Calculated properties

Q: What does r2SCAN give for TlIr(SO4)2 (P-3)?
A: The in-plane electron effective mass m*_ab is 6.9 mₑ and the electron effective mass along c is 11 mₑ.